Calculated properties

| Compound | Space group | System | Functional | Remark | Result |
|---|---|---|---|---|---|
| MoPt₂Au | P4/mmm | - | DFT-r2SCAN | - | volume-normalised absorption cross-section of a small spherical particle in water over 400–700 nm 11 μm²/μm³; volume-normalised absorption cross-section of a small spherical particle in water over 700–1350 nm 3.8 μm²/μm³ |
| Be₂SnGeP₄ | I4̄ | interstitial H atom | r²SCAN with HSE06 band edges | - | free-to-bound emission linewidth at 300 K (hole capture in charge state -1) 0.37 eV |
| Hf8Sb2As | C2/m | - | DFT-r2SCAN | - | shortest Hf–As bond length 2.66 Å; NN Hf–Hf separation 2.92 Å; shortest Hf–Sb bond length 2.92 Å |
| TmCuSn | P6₃/mmc | - | DFT-r2SCAN | - | reflectivity at 450 nm 35 %; reflectivity at 550 nm 50 %; reflectivity at 633 nm 63 %; reflectivity at 650 nm 64 % |
| Mn₄NiSi₅ | P2₁2₁2₁ | - | DFT-r2SCAN | - | formation enthalpy -0.34 eV atom⁻¹ |
| WCoP₈ | P3̄1c | - | DFT-r2SCAN | - | partial DOS of W 5d states at E_F per eV and W atom 0.40; partial DOS of Co 3d states at E_F per eV and Co atom 0.48; partial DOS of P 3p states at E_F per eV and P atom 0.25 |
| Pt6ZnIn | P4/mmm | - | DFT-r2SCAN | - | partial DOS of Pt 5d states at E_F per eV and Pt atom 0.89; partial DOS of Zn 3d states at E_F per eV and Zn atom 0.014; partial DOS of In 5s states at E_F per eV and In atom 0.18; partial DOS of In 5p states at E_F per eV and In atom 0.11 |
| W2Si | I4/mcm | - | DFT-r2SCAN | - | bulk modulus B 299 GPa |
| ZnHf₂S₄ | P3̄m1 | - | r²SCAN, for the best-conducting or the mean polarisation | above a zero of ε1 at 1.87 eV that is too damped to count | energy of the lowest-lying plasmon mode for the most conducting or the mean polarization 19.84 eV |
| Mg₃MnTa₂N₆ | C2/m | - | DFT-r2SCAN | - | electric field gradient V_zz at Mn 2.72 ×10²¹ V/m²; asymmetry parameter of the electric field gradient at Mn 0.83; modulus of the manganese nuclear quadrupole coupling e²Qq/h 21.7 MHz; frequency of the uppermost Mn NQR line 5.91 MHz; electric field gradient V_zz at Ta 4.60 ×10²¹ V/m²; asymmetry parameter of the electric field gradient at Ta 0.57 |
| A15 V₃Ga | - | - | DFT-r2SCAN | - | fractional change in magnetic moment per fractional change in volume 2.92; bulk modulus B 136 GPa |
| C₁₀H₁₆O₅ | P1̄ | - | r²SCAN+rVV10 | - | hole mass m_h at 4° off the b-axis 3.8 mₑ; valence-band hole effective mass at an angle of 20° to the reciprocal axis a* 23 mₑ; m_h at 18° to the (001) plane normal 30 mₑ |
| CdMn₂Cl₆ | P3̄1m | - | r²SCAN+U+rVV10 | - | shortest Mn–Cl bond length 2.55 Å; shortest Cd–Cl bond length 2.63 Å |
| Ba₂Nb₅O₉ | P4/mmm | substitutional Cs on the Ba site, 1 in 4 | DFT-PBEsol | - | DOS within ~0.4 eV of E_F 0.217 states/eV per atom |
| La₁₂MgCo₆ | Im3̄ | - | DFT-r2SCAN | - | volume 28.3 Å³ per atom |
| CaIn₂Bi₂ | Cmcm | - | r²SCAN+rVV10 | - | average atomic basin volume of calcium from Bader analysis 15.4 Å^3; average atomic basin volume of indium from Bader analysis 27.2 Å^3; average atomic basin volume of bismuth from Bader analysis 37.5 Å^3 |
| Rb₂PdSe₂ | Immm | - | r²SCAN+rVV10 and r²SCAN | - | electron polaron coupling constant α 1.77; stabilisation energy of the electron polaron 28 meV; electron polaron mass 0.94 mₑ; mean longitudinal optical phonon energy 16 meV |
| RbBa₂As₅ | Cmc2₁ | interstitial H atom | the study of a defect (r²SCAN+rVV10, against HSE06's band edges) | - | defect formation energy (DFE) with E_F at the center of the band gap, under defect-favoring growth conditions 1.22 eV |
| TlSbSe2 | P21/m | - | r²SCAN+rVV10 | - | 4p-projected electron count per Se site in the occupied bands 4.5; mean energy of the filled selenium 4p states measured from the valence band edge -2.49 eV |
| Na2SeS | P63mc | -0.8% biaxial strain in the (10-10) plane | DFT-r2SCAN | - | electron effective mass 0.43 mₑ |
| Sr₂PbF₆ | Immm | - | DFT-r2SCAN | - | average on-site harmonic force constant for strontium 127 N/m; average on-site harmonic force constant for lead 105 N/m; average on-site harmonic force constant for fluorine 65 N/m |
| YbRh2Si2 | I4/mmm | (101) surface, ending in Rh over Si | DFT-r2SCAN | - | vacuum work function 4.82 eV |
| Ba₂MnCrO₆ | Fm3̄m | at 10 GPa | r²SCAN-L | - | calculated energy band gap 0.00 eV |
| BiIn₂GaS₆ | P2₁/m | substitutional Pb on the Bi site | r²SCAN+rVV10 with HSE06 band edges | further charges may be stable | transition level ε(+1/+3) measured from the VBM 0.50 eV; transition level ε(+1/+3) measured down from the CBM 2.22 eV; transition level ε(-1/+1) measured from the VBM 0.53 eV; transition level ε(-1/+1) measured down from the CBM 2.19 eV |